DFT results

With PBEsol, we obtain for Na<sub>2</sub>InGaS<sub>4</sub> in I-4, No. 82 a static dielectric constant κ of 8.3. With PBEsol+U, we obtain for AlTi<sub>2</sub>O<sub>5</sub> in Cmcm, No. 63 a static dielectric constant κ of 14.9. Calculations on MgGa<sub>2</sub>SnAs<sub>4</sub> in I-42m, No. 121 with HSEsol yield a static dielectric constant κ of 12.6. Calculations on ScInS<sub>2</sub> in P6<sub>3</sub>/mmc, No. 194 with PBEsol (remark: doubtful) yield a static dielectric constant κ of 41.1. With r2SCAN and r2SCAN+rVV10, we obtain for Mg3Te2Se in Cc a static dielectric constant κ of 7.1. Calculations on In<sub>2</sub>CrSbO<sub>8</sub> in Cmmm, No. 65 with r2SCAN+U and HSE06 yield a static dielectric constant κ of 44.3. With r2SCAN, we obtain for Ba3CdTa2O9 in P-3m1 a static dielectric constant κ of 45.5. With r2SCAN and HSE06, we obtain for CuZnV<sub>2</sub>O<sub>7</sub> in C2, No. 5 a static dielectric constant κ of 8.7.